First-principles data

We ran DFT-PBE on AlGaPSb (P3m1) and found that its cell volume V is 100.4 Å³, its number of formula units Z is 1 and its volume per atom is 25.10 Å³.
When SnPd2Ca (P4/mmm) is calculated with r²SCAN+SOC, the cell volume V is 76.32 Å³ and the number of atoms in the cell is 4.
When AgRbS (P6_3/mmc) is calculated with PET-OMat-S+D3(BJ) (machine-learned potential), the cell volume V (Z = 2) is 158.8 Å³.
We ran DFT-PBEsol on Cd2SeTe (R-3m) and found that its cell volume V (hexagonal axes) is 296.5 Å³ and its number of formula units Z is 3.
We ran DFT-r2SCAN on Ga2Al2N3As (Pmm2) and found that its cell volume V (8 atoms) is 106.0 Å³.
When Mo3MgS4 (P-1) is calculated with DFT-r2SCAN, the cell volume V is 283.7 Å³ and the number of formula units Z is 2.
We ran PET-OMat-S+D3(BJ) (machine-learned potential) on β-mercury sulfide and found that its cell volume V (8 atoms) is 207.5 Å³.
We ran r²SCAN+rVV10 on BiSr2Cs2P (P4mm) and found that its cell volume V is 260.6 Å³ and its number of formula units Z is 1.
When cubic potassium hexafluoroantimonate is calculated with DFT-r2SCAN, the cell volume V is 1044 Å³ and the number of atoms in the cell is 64.
We ran HSE03 on Cu2RbCsF6 (I422) and found that its cell volume V is 327.1 Å³ and its number of atoms in the cell is 20.
We ran PET-MAD-S 1.6 (machine-learned potential) on HfTiS4 (Pc) and found that its cell volume V is 222.6 Å³ and its number of formula units Z is 2.
We ran MACE-MPA-0 (machine-learned potential) on Co2Mo (Cmcm) and found that its cell volume V is 145.0 Å³ and its number of formula units Z is 4.
We ran DFT (LDA) on Li2SrGeS4 (I-42m) and found that its cell volume V (Z = 2) is 316.5 Å³.
We ran DFT-r2SCAN on RhBO3 (P6_322) and found that its cell volume V (10 atoms) is 91.50 Å³.
When Sn2AlAgLi4 (C2/m) is calculated with revPBE, the cell volume V is 327.0 Å³, the number of atoms in the cell is 16 and the volume per atom is 20.44 Å³.
We ran DFT-HSE06 on Sn8TiGeO20 (Cmm2) and found that its cell volume V (Z = 2) is 694.2 Å³.
We ran r²SCAN+rVV10 on Ta3W2Sn (P4/nmm) and found that its cell volume V (12 atoms) is 215.3 Å³ and its volume per atom is 17.94 Å³.
We ran MACE-MPA-0+D3(BJ) (machine-learned potential) on CdBiS2Br (C2/m) and found that its cell volume V is 494.8 Å³ and its number of atoms in the cell is 20.
We ran DFT-PBEsol on Zn3Y2 (Cmcm) and found that its cell volume V is 412.0 Å³ and its number of atoms in the cell is 20.
When Al3B3N4As2 (Amm2) is calculated with rev-vdW-DF2, the cell volume V is 326.3 Å³ and the number of formula units Z is 2.
We ran DFT-r2SCAN on tetragonal perovskite strontium tantalum oxynitride and found that its cell volume V is 258.8 Å³ and its number of formula units Z is 4.
We ran MACE-MPA-0 (machine-learned potential) on zirconium germanate (ZrGeO4) (C222_1) and found that its cell volume V (Z = 4) is 634.5 Å³ and its volume per atom is 26.44 Å³.
We ran DFT-PBE on RuSi2BP5 (P1) and found that its cell volume V is 138.8 Å³, its number of formula units Z is 1 and its volume per atom is 15.42 Å³.
When SrClBr (R-3m) is calculated with DFT (LDA), the cell volume V (hexagonal axes, Z = 6) is 518.0 Å³.
We ran r²SCAN+U on MnAgO2 (C2/m) and found that its cell volume V (Z = 2) is 100.8 Å³ and its volume per atom is 12.60 Å³.
We ran DFT-PBE on LiTa3OsB5 (P-1) and found that its cell volume V is 213.0 Å³ and its number of atoms in the cell is 20.
When ordered NbAl0.5Ga0.5 (C2/c) is calculated with MACE-MPA-0 (machine-learned potential), the cell volume V is 267.3 Å³ and the number of atoms in the cell is 16.
We ran HSEsol on plattnerite (lead dioxide) and found that its cell volume V is 81.12 Å³, its number of atoms in the cell is 6 and its volume per atom is 13.52 Å³.
When NbRu4Al (F-43m) is calculated with DFT-r2SCAN, the cell volume V (24 atoms) is 362.5 Å³ and the volume per atom is 15.10 Å³.
We ran DFT-r2SCAN on In2TlS4 (I-4) and found that its cell volume V (Z = 2) is 400.8 Å³.
We ran r²SCAN+rVV10 on Ba3SrZn2 (P4mm) and found that its cell volume V is 246.4 Å³ and its number of formula units Z is 1.
We ran DFT-r2SCAN on TaSiCSn (P3m1) and found that its cell volume V is 203.4 Å³ and its number of formula units Z is 3.